Calculated properties

| compound | space group | theory | result |
|---|---|---|---|
| Hf₃AgAu₂Zn₆ | Immm, No. 71 | PET-OMat-S (machine-learned potential) | volume of the unit cell 401.7 Å³; number of atoms in the cell 24 |
| CuPN2 | Pna21 | DFT (r2SCAN) | volume of the unit cell (Z = 4) 154.1 Å³; volume per atom 9.630 Å³ |
| BaSnS2 | P21/c | vdW-DF3-opt2 | volume of the unit cell (16 atoms) 457.9 Å³ |
| NaScS₂ | R3m, No. 160 | DFT (r2SCAN) | volume of the unit cell (hexagonal axes, Z = 3) 245.0 Å³ |